Calculated properties

With ensemble Monte Carlo (on r²SCAN's valleys corrected by HSE06, with an input set by hand), we obtain for MgCdS2 (space group I-42d) (bands: hse06, direction: fastest, kelvin: 300, field: 100, length: 50, alpha: 0.28) (remark: with an input chosen by hand) a maximum of the electron velocity–field curve of 1.81 10⁷ cm/s, a field strength at which the electron drift velocity rises to 90% of its maximum of 81 kV/cm, an electron peak-velocity field of 100 kV/cm, an electron velocity roll-off from the peak field Ep to 2E_p of 36 %, a v_drift (electrons, F = 100 kV/cm) of 1.82 10⁷ cm/s and an average electron energy at 100 kV/cm of 0.462 eV. Calculations on tetragonal Co2HfB2 (space group I4/mmm) with r2SCAN yield an unscreened Drude plasma frequency ħω_p of 5.87 eV, a lowest principal unscreened plasma frequency of 4.80 eV, a lowest plasmon excitation energy of 20.27 eV, a solar-weighted absorptance of an optically thick sample of 40 %, a visible transmittance T_vis at a film thickness of 10 nm of 21 % and a width of the hyperbolic region of 0.00 eV.